{"compound": "TbPt2Al", "space_group": "Pnma, no. 62", "method": "r²SCAN", "compression modulus [GPa]": 112}
{"compound": "Sr2BiSbO4BrCl", "space_group": "Pm, no. 6", "method": "TPSS", "electron band mass [m_0]": 0.93}
{"compound": "groatite (NaCaMn2(HPO4)2(PO4))", "system": "absolute temperature 300 K", "method": "r2SCAN+U", "cubic anharmonicity of the forces at classical thermal amplitudes as a percentage of the harmonic term": 14, "percent of heat-carrying phonon scattering due to four-phonon processes": 15, "coherences' conductivity κC as a percentage of total lattice thermal conductivity": 25}
{"compound": "monoclinic HfO2", "space_group": "P21/c, no. 14", "system": "Hf-vacancy-assisted migration of Hf-site La, q = -5", "method": "r²SCAN", "migration barrier along [0 0 1] [eV]": 3.04, "peak energy of the highest guest-atom jump [eV]": 2.70, "upper limit on E_mig for (1 0 0) in-plane diffusion [eV]": 3.71, "upper-bound estimate of the three-dimensional migration energy barrier [eV]": 4.52}
{"compound": "RaPb(SO4)2", "space_group": "Pmc21, no. 26", "method": "r2SCAN shifted to the HSE06 gap", "long-wavelength limit of the optical refractive index n∞": 1.78, "electronic part of the relative permittivity (εel)": 3.16, "refractive index at a wavelength of 589 nm": 1.80, "static electronic birefringence": 0.012, "Δn at 589 nm": 0.012, "Abbe number Vd": 53}
{"compound": "Si", "system": "C–Na defect pair (C_Si–Na_i)", "method": "r²SCAN", "remark": "the host may rearrange around C_Si–Na_i(-1)", "(+/-) defect level above the top of the valence band [eV]": 0.61}
{"compound": "MgSn2F6", "space_group": "P21/c", "system": "(011) surface, ending in Sn over F, from the bulk band edges", "method": "r²SCAN", "surface EA [eV]": 2.62}
{"compound": "Ta2Co3Ge", "space_group": "P63/mmc, no. 194", "method": "r²SCAN", "electronic density of states N(EF) with SO coupling [per eV per atom]": 0.88}
{"compound": "CdP2", "space_group": "I4122, no. 98", "method": "vdW-DF-cx", "remark": "doubtful: it includes the strain energy of another functional's geometry", "heat of formation [eV per atom]": -0.09}
{"compound": "Sc4O4Se3", "space_group": "Amm2, no. 38", "method": "r²SCAN", "remark": "has imaginary modes; without LO-TO splitting", "highest phonon wavenumber at q = 0 (without LO–TO splitting) [1/cm]": 547}
{"compound": "CaAu4In5", "space_group": "C2/m, no. 12", "method": "r²SCAN", "computed energy gap [eV]": 0.00}
{"compound": "PtPdTe3S", "system": "Cu substituting for Pt in a sheet, 1 in 4", "method": "SCAN+rVV10", "remark": "doubtful: the cell isn't fully relaxed", "density of states within about 0.4 eV of the Fermi energy [states/eV per atom]": 0.385}
{"compound": "LiGa4I5", "space_group": "I4, no. 79", "method": "r2SCAN+rVV10 shifted to the HSE06 gap", "long-wavelength limit of the optical refractive index n∞": 2.70, "electronic part of the relative permittivity (εel)": 7.30, "refractive index at a wavelength of 589 nm": 3.10, "static electronic birefringence": 0.059, "Δn at 589 nm": 0.152, "direct absorption onset at α = 1 μm⁻¹ [eV]": 2.26}
{"compound": "V2Mn5Co2Al3", "space_group": "Immm, no. 71", "method": "r²SCAN", "maximum local magnetic moment [μ_B]": 3.52, "saturation magnetic polarisation Js [T]": 0.13, "absolute value of the spin polarization at EF [%]": 54}
{"compound": "Cs2HgTl2Te2", "space_group": "C2/m", "method": "r2SCAN+rVV10", "computed min. direct gap (incl. SOC) [eV]": 1.10}
{"compound": "ZnRh2Te4", "space_group": "Fd-3m", "method": "r2SCAN+rVV10", "bulk-to-shear modulus ratio": 2.34, "speed of sound (longitudinal) [km/s]": 4.08, "transverse speed of sound [km/s]": 2.13, "average sound velocity [km/s]": 2.39, "Debye temperature [K]": 243, "glass limit of κ_lat [W/mK]": 0.55}
{"compound": "Cs2KPaS4", "space_group": "P2/m", "method": "r2SCAN+rVV10", "effective hole mass parallel to b [m_0]": 1.1, "hole effective mass at 6° from the c axis [m_0]": 1.2, "hole effective mass at 6° from the a* axis [m_0]": 2.4}
{"compound": "Li2Sr2UTe5", "space_group": "C2/m, no. 12", "method": "r2SCAN+rVV10", "Bader volume averaged over Li sites [Å3]": 4.0, "Bader volume averaged over Sr sites [Å3]": 21.0, "Bader volume averaged over U sites [Å3]": 22.8, "Bader volume averaged over Te sites [Å3]": 48.4}
{"compound": "Hg6SeTe5", "space_group": "P-4m2, no. 115", "method": "r²SCAN", "lowest optical phonon frequency at Γ (imaginary shown as negative) [1/cm]": 13.29}
{"compound": "KBePO4", "space_group": "Pna21, no. 33", "method": "r²SCAN", "magnetic moment per atom [μ_B/atom]": 0.00}
{"compound": "CdB5O7F3", "space_group": "Cmc21", "method": "HSE06", "computed minimum direct band gap [eV]": 6.59, "computed energy gap including spin-orbit interaction [eV]": 6.59}
{"compound": "Cs3B6H12Se4Br", "space_group": "P63mc", "system": "H vacancy, site 6c at 0.43 0.57 0.8, in equilibrium with the phases into which the crystal would decompose", "method": "r2SCAN with HSE06 band edges", "energy of defect formation with the Fermi level at the gap centre [eV]": 1.87}
{"compound": "HoRh(111) grown on hexagonal BN(0001)", "method": "r2SCAN+rVV10", "remark": "this method failed a lab check: work of separation", "interface separation energy [J/m²]": 0.631}
{"compound": "Tl2Cu2MnBr6", "space_group": "C2/m, no. 12", "method": "r2SCAN+U+rVV10", "electric field gradient Vzz at Tl [×10²¹ V/m²]": -3.83, "asymmetry parameter of the electric field gradient at Tl": 0.37, "electric field gradient Vzz at Cu [×10²¹ V/m²]": 11.1, "asymmetry parameter of the electric field gradient at Cu": 0.03, "magnitude of the Cu quadrupole coupling constant [MHz]": 58.9, "maximum copper nuclear quadrupole resonance (NQR) frequency [MHz]": 29.5}